Computed values

Q: What does r2SCAN+rVV10 give for monoclinic Sn₂PoSe₆ in C2/m?
A: The layer ionisation energy is 6.20 eV, the layer electron affinity is 5.06 eV, the layer thickness between outermost nuclei is 3.33 Å, the layer spacing in the crystal is 6.29 Å and the shortest contact between layers is 3.61 Å.